DFT results

Fe3GaGe2 (P6/mmm, No. 191) | r²SCAN | root-mean-square displacement of Fe along one axis at 298 K 0.063 angstrom | root-mean-square displacement of Ga along one axis at 298 K 0.081 angstrom | root-mean-square displacement of Ge along one axis at 298 K 0.077 angstrom
ordered AlSb0.5As0.5 (I-42d, No. 122) | r²SCAN+rVV10 | root-mean-square displacement of Al along one axis at 298 K 0.098 angstrom | root-mean-square displacement of Sb along one axis at 298 K 0.092 angstrom | root-mean-square displacement of As along one axis at 298 K 0.090 angstrom
Ag2CdGeTe4 (I-4, No. 82) | r²SCAN+rVV10 | root-mean-square displacement of Ag along one axis at 298 K 0.191 angstrom | root-mean-square displacement of Cd along one axis at 298 K 0.166 angstrom | root-mean-square displacement of Ge along one axis at 298 K 0.121 angstrom | root-mean-square displacement of Te along one axis at 298 K 0.142 angstrom
NbNiGa (F-43m, No. 216) | r²SCAN | root-mean-square displacement of Nb along one axis at 298 K 0.058 angstrom | root-mean-square displacement of Ni along one axis at 298 K 0.061 angstrom | root-mean-square displacement of Ga along one axis at 298 K 0.066 angstrom